formula & symmetry & functional & D_calc [g/cm3] & cohesive energy per atom [eV/atom] \\
\hline
KSi2N3 & Cmc21, no. 36 & DFT (r2SCAN) & 3.40 & 5.21 \\